Computed values

crystal & space group & functional & result \\
\hline
Mn1 O6 Rb6 Tl1 & P2$_1$, No. 4 & r2SCAN+U & unit cell volume 606.2 Å³; number of atoms in the cell 28 \\
Cs1 Cu1 Se3 Zn2 & Ama2, No. 40 & HSE06 & unit cell volume (28 atoms) 707.0 Å³ \\